First-principles data

When the V(F)-V(F) complex in α-CaF2 is calculated with HSE06 hybrid DFT (remark: shallow levels aren't counted), the highest stable charge is 2 e and the lowest stable charge is -1 e. We ran HSE06 hybrid DFT on the C(O)-Ca(Zr) complex in monoclinic ZrO2 (remark: shallow levels aren't counted) and found that its highest stable charge is 4 e and its lowest stable charge is -4 e. When a vacancy of O next to interstitial H in cubic Sc2O3 (Ia-3) is calculated with HSE06 hybrid DFT (remark: shallow levels aren't counted), the highest stable charge is 3 e and the lowest stable charge is -1 e. We ran HSE06 hybrid DFT on the V(Mo) defect in 2H-MoS2 (P63/mmc) (remark: shallow levels aren't counted) and found that its highest stable charge is 0 e. We ran HSE06 hybrid DFT on Mg on In's site next to Mo on In's site in bixbyite In2O3 (Ia-3) (remark: shallow levels aren't counted) and found that its highest stable charge is 2 e and its lowest stable charge is 1 e. We ran HSE06 hybrid DFT on Lu on Hf's site next to Sn on Hf's site in monoclinic HfO2 (P21/c) (remark: shallow levels aren't counted) and found that its highest stable charge is 1 e and its lowest stable charge is -3 e. When the H(i) defect in B1 N1 (F-43m) is calculated with HSE06 hybrid DFT (remark: shallow levels aren't counted), the highest stable charge is 1 e and the lowest stable charge is -1 e. We ran HSE06 hybrid DFT on F on O's site next to N on O's site in HfSiO4 (I41/amd) (remark: F_O–N_O(+5) may not be converged; the host may rearrange around F_O–N_O(+5); shallow levels aren't counted) and found that its highest stable charge is 5 e.